Q: What does r2SCAN+rVV10 give for monoclinic PuSnBr6 [C2/m]?
A: The area-normalized exfoliation energy is 12.2 meV Å⁻², the exfoliation energy E_exf is 73 meV per atom, the depth of the monolayer valence band maximum below the vacuum level is 6.49 eV and the χ (monolayer) is 6.34 eV.

Task: estimate the r2SCAN+D4 result for tetragonal AuI [P4_2/ncm].
Answer: area-normalized exfoliation energy 13.4 meV Å⁻²

Q: What does r2SCAN+rVV10 give for rhombohedral MnHf3S8 [R-3m]?
A: The area-normalized exfoliation energy is 18.5 meV Å⁻².

Q: What does r2SCAN+rVV10 give for rhombohedral TiP2S6 [R3]?
A: The area-normalized exfoliation energy is 15.8 meV Å⁻², the exfoliation energy E_exf is 55 meV per atom, the depth of the monolayer valence band maximum below the vacuum level is 6.67 eV and the χ (monolayer) is 5.06 eV.

Q: What does r2SCAN+U+rVV10 give for Mn2PdO6 [C2/m]?
A: The area-normalized exfoliation energy is 22.7 meV Å⁻², the exfoliation energy E_exf is 56 meV per atom, the depth of the monolayer valence band maximum below the vacuum level is 8.42 eV and the χ (monolayer) is 6.15 eV.

Q: What does r2SCAN+rVV10 give for Cu2ZrS3 [P21/m]?
A: The area-normalized exfoliation energy is 19.4 meV Å⁻², the exfoliation energy E_exf is 65 meV per atom, the depth of the monolayer valence band maximum below the vacuum level is 5.45 eV and the χ (monolayer) is 4.64 eV.

Task: estimate the r2SCAN+rVV10 result for trigonal Ga2CrTe4 [P-3m1].
Answer: area-normalized exfoliation energy 18.3 meV Å⁻²

Q: What does r2SCAN+rVV10 give for Sr2CuSi [R3m]?
A: The area-normalized exfoliation energy is 53.1 meV Å⁻², the exfoliation energy E_exf is 204 meV per atom, the single-layer electronic density of states at the Fermi energy is 1.07 per eV per atom, the single-layer work function Φ is 3.04 eV and the M_tot (monolayer) is 0.68 μB per formula unit.

Q: What does optB86b-vdW give for rhombohedral Zn2P2S6 [R-3]?
A: The area-normalized exfoliation energy is 21.2 meV Å⁻².

Task: estimate the r2SCAN+rVV10 result for monoclinic RhIrTe4 [P2/m].
Answer: area-normalized exfoliation energy 45.9 meV Å⁻², exfoliation energy E_exf 205 meV per atom, single-layer electronic density of states at the Fermi energy 0.65 per eV per atom, single-layer work function Φ 5.16 eV and geometric thickness of one layer (without vdW radii) 3.00 Å

Task: estimate the r2SCAN+rVV10 result for 3R-NbS2.
Answer: area-normalized exfoliation energy 22.29 meV Å⁻²

Q: What does r2SCAN+rVV10 give for IrBr2Cl [C2/m]?
A: The area-normalized exfoliation energy is 14.4 meV Å⁻², the exfoliation energy E_exf is 61 meV per atom and the E_exf (lower-energy stacking) is 14.8 meV Å⁻².

Q: What does optB86b-vdW give for ZrMo2O8 [C2/m]?
A: The area-normalized exfoliation energy is 30.2 meV Å⁻².

Q: What does r2SCAN+rVV10 give for orthorhombic Y2MoTe3O12 [Pnma]?
A: The area-normalized exfoliation energy is 38.6 meV Å⁻², the exfoliation energy E_exf is 62 meV per atom and the exfoliation energy of the unrelaxed monolayer is 49.0 meV Å⁻².

Q: What does r2SCAN+rVV10 give for tetragonal BaScP [P4/nmm]?
A: The area-normalized exfoliation energy is 43.6 meV Å⁻², the exfoliation energy E_exf is 132 meV per atom, the single-layer electronic density of states at the Fermi energy is 0.51 per eV per atom, the single-layer work function Φ is 2.84 eV and the M_tot (monolayer) is 0.15 μB per formula unit.

Task: estimate the r2SCAN+rVV10 result for monoclinic La8CN3 [C2/m].
Answer: area-normalized exfoliation energy 79.2 meV Å⁻², exfoliation energy E_exf 314 meV per atom, single-layer electronic density of states at the Fermi energy 0.54 per eV per atom, single-layer work function Φ 3.63 eV and M_tot (monolayer) 0.44 μB per formula unit